Calculated properties

According to GAM, SrSbN (space group P21/m) has a unit cell volume (Z = 2) of 152.6 Å³.

At the r²SCAN level, HgIn15O24 (space group P2/c) shows a unit cell volume (Z = 2) of 1058 Å³.

According to PBE, CdZnSe2 (space group P3m1, No. 156) has a unit cell volume (4 atoms) of 106.0 Å³ and a volume per atom of 26.51 Å³.

At the TM level, Li3PTe4 (space group I-42m, No. 121) shows a unit cell volume of 456.2 Å³ and a number of atoms in the cell of 16.

At the r²SCAN+rVV10 level, Tl2AgZnBr5 (space group Cmc21, No. 36) shows a unit cell volume of 1063 Å³ and a number of atoms in the cell of 36.

According to PET-OMAD-S (machine-learned potential), Sc5Ge3 (space group P63/mcm, No. 193) has a unit cell volume of 312.8 Å³ and a number of atoms in the cell of 16.

At the r²SCAN level, BSi2As (space group I-42d, No. 122) shows a unit cell volume (Z = 4) of 259.6 Å³.

At the Stillinger-Weber (force field) level, wurtzite CdTe (space group P63mc) shows a unit cell volume of 136.0 Å³ and a number of atoms in the cell of 4.

According to PBEsol, Mg2AgSn2 (space group I41/amd) has a unit cell volume (Z = 4) of 461.3 Å³.

At the RPBE level, CsSCN (caesium thiocyanate) (space group Pnma, No. 62) (remark: it relaxed far from the starting structure) shows a unit cell volume of 593.9 Å³ and a number of atoms in the cell of 16.

At the LDA level, Ge2SnSSe2 (space group C2) shows a unit cell volume of 265.3 Å³ and a number of formula units Z of 2.

At the PET-OMAD-S (machine-learned potential) level, CaAl2Se3S (space group Ccc2, No. 37) shows a unit cell volume (28 atoms) of 662.9 Å³.

According to MACE-MPA-0 (machine-learned potential), Zr2Si (dizirconium silicide) (space group I4/mcm, No. 140) has a unit cell volume (Z = 4) of 232.1 Å³.

According to r²SCAN, IrCoGa2 (space group P4/mmm) has a unit cell volume (4 atoms) of 51.09 Å³.

According to PBEsol, rock-salt lead monotelluride has a unit cell volume of 266.4 Å³ and a number of formula units Z of 4.

At the LDA level, graphite (C) (space group P63/mmc) shows a unit cell volume (4 atoms) of 34.30 Å³.